Simulation summary

Calculations on Zr3HfO8 (Pm, #6) with DFT-PBEsol yield a hole effective mass m_h* harmonically averaged over directions of 1.088 m_e, a Hill shear modulus of 101.2 GPa, a Hill Young's modulus E_H of 267.4 GPa, a highest Γ-point phonon frequency of the simulation cell of 681.0 cm^-1, a mixing energy relative to HfO2 and ZrO2 in the Pnma structure of 0.177 meV/atom and a Poisson's ratio from the Hill-averaged bulk and shear moduli of 0.320.
With AFQMC on cohesion (against r2SCAN), we obtain for Sr3Li4Ge2N6 (C2/m, #12) an AFQMC correction to the cohesive energy of 0.04 eV atom⁻¹.
With DFT-r2SCAN, we obtain for aluminum dissolved at low concentration in hexagonal ZrP (P63/mmc, #194) (remark: it replaces Zr) a ΔH_sol at saturation of 1.27 eV and a volume change of the host lattice of -3.6 Å³ per solute atom.
Calculations on GaFeSrP (P4/nmm, #129) with DFT-r2SCAN yield a calculated energy band gap of 0.00 eV.